First-principles data

When NaTaO3 (R3c) is calculated with r2SCAN meta-GGA, the conventional cell volume (hexagonal axes, Z = 6) is 355.0 Å³. When Pt5SbSe3 (P-1) is calculated with r2SCAN meta-GGA, the unit cell volume is 349.6 Å³ and the number of atoms in the cell is 18.